Computed values

Calculations on Sr5P2O2 (space group Pbam) with r²SCAN yield a total magnetic moment of 0.00 μB/formula unit. With r²SCAN, we obtain for beta-strontium disilicide a magnetic moment of 0.00 μB per formula unit.